{"compound": "BaWF₈", "space_group": "P4nc, No. 104", "method": "DFT-r2SCAN", "net moment [μB/formula unit]": 0.00}
{"compound": "ScMnSi", "space_group": "P6̄2m, No. 189", "method": "DFT-r2SCAN", "net magnetic moment [μB/formula unit]": 0.00}
{"compound": "Fe₆NiPtN₂", "space_group": "I4/mmm, No. 139", "method": "DFT-r2SCAN", "remark": "another spin order may be lower", "net magnetic moment [μB per formula unit]": 17.63}
{"compound": "sodium permanganate", "space_group": "C2/m, No. 12", "method": "DFT-PBE", "total magnetic moment per formula unit [μB]": 0.00}
{"compound": "CsLuO₂", "space_group": "I4̄2d, No. 122", "method": "DFT-r2SCAN", "net magnetic moment [μB per formula unit]": 0.00}
{"compound": "inverse spinel iron(II,III) oxide", "method": "DFT-r2SCAN", "total spin moment [μB per formula unit]": 4.00}
{"compound": "RbTi5O8", "space_group": "Cm", "method": "DFT-r2SCAN", "remark": "the magnetic order is undecided", "total spin moment per formula unit [μB]": 2.00}
{"compound": "Mg₂Co₃Fe₃C₂", "space_group": "P4̄m2, No. 115", "method": "DFT-PBEsol", "remark": "another spin order may be lower", "total spin moment per formula unit [μB]": 5.09}
{"compound": "ScTiSi", "space_group": "Pnma, No. 62", "method": "DFT-PBE", "magnetic moment per formula unit [μB]": 0.94}
{"compound": "LiGaSiTe₄", "space_group": "I4̄, No. 82", "method": "DFT-r2SCAN", "net moment m per formula unit [Bohr magnetons]": 0.00}
{"compound": "Co4Si2BP", "space_group": "P1", "method": "DFT-r2SCAN", "net moment [μB/formula unit]": 0.00}
{"compound": "KNbN₂", "space_group": "C2/c, No. 15", "method": "r2SCAN+rVV10", "total magnetic moment [μB per formula unit]": 0.00}
{"compound": "RaNi₂F₆", "space_group": "P3̄1m, No. 162", "method": "r2SCAN+U", "remark": "the magnetic order is undecided", "magnetic moment [μB/formula unit]": 0.00}
{"compound": "Ge₂As₂S₇", "space_group": "Pba2, No. 32", "method": "DFT-r2SCAN", "magnetic moment [μB per formula unit]": 0.00}
{"compound": "BaLa₂ON₂", "space_group": "Cm, No. 8", "method": "DFT-r2SCAN", "total spin moment [μB per formula unit]": 0.00}
{"compound": "Cs₆Pt₇Ge₇", "space_group": "P6̄, No. 174", "method": "vdW-DF3-opt2", "net magnetic moment [μB per formula unit]": 0.00}
{"compound": "Co₃Fe₂VO₈", "space_group": "R3̄m, No. 166", "method": "PBE+U", "net moment m per formula unit [Bohr magnetons]": 0.00}
{"compound": "V6Ni20ZnGa", "space_group": "P21/m", "method": "DFT-r2SCAN", "total spin moment [μB per formula unit]": 0.00}
{"compound": "NbFeCoSi", "space_group": "F-43m", "method": "DFT (LDA)", "remark": "another spin order may be lower", "net magnetic moment [μB per formula unit]": 1.95}
{"compound": "PbFe4As10O22", "space_group": "P-1", "method": "rVV10", "remark": "not the ground state", "net magnetic moment [μB per formula unit]": 20.00}
{"compound": "lacunar spinel GaV4Se8", "space_group": "F-43m", "method": "RPBE", "magnetic moment [μB/formula unit]": 5.00}
{"compound": "Bi₃RhZrIr₃O₁₄", "space_group": "R3̄m, No. 166", "method": "DFT-r2SCAN", "remark": "the magnetic order is undecided", "net magnetic moment [μB/formula unit]": 0.62}
{"compound": "Bi₂MnF₁₁", "space_group": "C2/c, No. 15", "method": "r2SCAN+U", "magnetic moment per formula unit [μB]": 3.00}
{"compound": "titanium dioxide", "space_group": "P3̄m1, No. 164", "method": "DFT-PBE", "net moment m per formula unit [Bohr magnetons]": 0.00}
{"compound": "NaInSi₂O₆ pyroxene", "method": "DFT-HSE06", "total magnetic moment per formula unit [μB]": 0.00}
{"compound": "Mn2FeCo4Ni5", "space_group": "Pmm2", "method": "DFT-PBEsol", "remark": "another spin order may be lower", "magnetic moment per formula unit [μB]": 14.98}
{"compound": "Cu₁₁O₆", "space_group": "C2/m, No. 12", "method": "DFT-r2SCAN", "remark": "the magnetic order is undecided", "total spin moment [μB/formula unit]": 0.00}
{"compound": "Li2Be2S3", "space_group": "R-3m", "method": "HSE06+D3", "net magnetic moment [μB per formula unit]": 0.00}
{"compound": "Ba4FeNbO8", "space_group": "P21/c", "method": "r2SCAN+U", "remark": "the magnetic order is undecided", "total magnetic moment [μB/formula unit]": 2.50}
{"compound": "MnCr3Pt12", "space_group": "Im-3m", "method": "optB88-vdW", "remark": "another spin order may be lower", "magnetic moment [μB/formula unit]": 12.08}
{"compound": "MoTeSe", "space_group": "Pnma, No. 62", "method": "r2SCAN+D4", "net moment per formula unit [μB]": 0.00}
{"compound": "Sr₂TiRuO₆", "space_group": "P4/mmm, No. 123", "method": "rVV10", "remark": "other calculations of this phase find no net moment", "magnetic moment [μB per formula unit]": 0.73}